Sc6WO12 [R-3], electrons
functional: HSE06+SOC
remark: The electrons are so heavy that they may hop rather than move in bands, which the calculation assumes
Seebeck coefficient at 900 K (doping 1e+18 per cm³): -814 μV/K
Seebeck coefficient at 900 K (doping 1e+19 per cm³): -616 μV/K
Seebeck coefficient at 900 K (doping 1e+20 per cm³): -417 μV/K
Seebeck coefficient at 900 K (doping 1e+21 per cm³): -216 μV/K

MgHg2CdSe4 [I-42m]
functional: r2SCAN
band edge's slope at 300 K (conduction edge at a fixed lattice): 0.07 meV/K
band edge's zero point shift (conduction edge at a fixed lattice): -15 meV
band edge's shift at 300 K (conduction edge at a fixed lattice): 7 meV